Simulation summary

NaNpMo2O8 (#82) was studied in r2SCAN+U, where its theoretical band gap equals 1.05 eV.
NaLiTeO4 (#82) (+2.4% uniaxial strain along [110]) was studied in B3LYP, where its theoretical band gap equals 4.86 eV.
Within LDA, sodium diselenide (NaSe) (#194) is found to have a theoretical band gap of 0.31 eV.
BaMn4N3 (#123) was studied in r²SCAN, where its theoretical band gap equals 0.00 eV.
Within r2SCAN+U+rVV10, TlNiBr3 (#62) is found to have a theoretical band gap of 1.90 eV.
Within MS1, LuTaSe4 (#13) (at 1 GPa) is found to have a theoretical band gap of 0.68 eV.
monoclinic barium carbonate (at 4 GPa) was studied in LC-ωPBE+SOC, where its theoretical band gap equals 12.08 eV.
LaCu2AlS4 (#23) was studied in r²SCAN, where its theoretical band gap equals 0.63 eV.
C12H12ClNO2S3 (#2) was studied in HSE06, where its theoretical band gap equals 2.48 eV.
K2LiNpS4 (P2/m) was studied in r²SCAN, where its theoretical band gap equals 0.86 eV.
NaSmP4O12 (#14) was studied in HSE06 (remark: 4f levels left out), where its theoretical band gap equals 7.70 eV.
Within r2SCAN+rVV10, Cs2LiTiSb2 (#72) is found to have a theoretical band gap of 0.68 eV.
Within HSE06, RaNiH6 (#166) is found to have a theoretical band gap of 3.43 eV.
Within HSE06, CsCmTe2 (#166) is found to have a theoretical band gap of 1.97 eV.
Ag2HgSiTeS3 (#8) was studied in HSE06, where its theoretical band gap equals 1.10 eV.
La2MgPt2 (#127) was studied in r²SCAN, where its theoretical band gap equals 0.00 eV.